When Zr5TaAl3C3 (#8) is calculated with PET-MAD-S 1.6 (machine-learned potential), the formation energy is -0.73 eV atom⁻¹.